DFT (r2SCAN) predicts that BaRhGe₂ in Cmcm, #63 has a bulk modulus of 78 GPa. MACE-MPA-0 (machine-learned potential) predicts that SrIrIn in Pnma has a bulk modulus of 64 GPa. r2SCAN+rVV10 predicts that ordered Mg₀.₂Cd₀.₈Te in I-4, #82 has a bulk modulus of 42 GPa. DFT (r2SCAN) gives La4Si2O7Se3 in I41/amd a bulk modulus of 105 GPa.